Calculated properties

## tetragonal MgTiCo2 (P4/mmm)
r²SCAN results
energy above hull (E_hull): 35 meV per atom
cohesive energy of the solid: 4.13 eV atom⁻¹
DOS(EF): 0.26 per eV per atom
band value of the electronic specific heat coefficient: 2.48 mJ/(mol K²)
calculated density: 5.82 g/cm³

## cubic Ti3W (Fm-3m)
r²SCAN results
energy above hull (E_hull): 81 meV per atom
cohesive energy of the solid: 5.45 eV atom⁻¹
DOS(EF): 1.38 per eV per atom
band value of the electronic specific heat coefficient: 12.96 mJ/(mol K²)
calculated density: 8.23 g/cm³
formation energy E_f calculated with spin–orbit coupling (SOC): 0.061 eV atom⁻¹